First-principles data

With DFT-r2SCAN, we obtain for FeNiGa (space group F-43m) (elements: metals) a minimum swap energy ΔE_swap over pairs of unlike atoms of 0.97 eV.